Computed values

DFT-LDA run on LaY [R3m] finished: unit cell volume (hexagonal axes, Z = 9) = 579.6 Å³
GGA-PBEsol run on CuW₅ [Cmmm, orthorhombic] finished: unit cell volume = 182.8 Å³, number of formula units Z = 2
SG4 run on CsRbAu2F8 [Imm2] finished: unit cell volume = 457.0 Å³, number of formula units Z = 2
r²SCAN run on Th2HfTaSb2 [P-4m2] finished: unit cell volume = 155.6 Å³, number of formula units Z = 1